compound & symmetry & method & ρλ along the worst axis [×10⁻¹⁶ Ω m²] \\
\hline
LaCuZnGe2 & I-4m2 & r²SCAN & 23.9 \\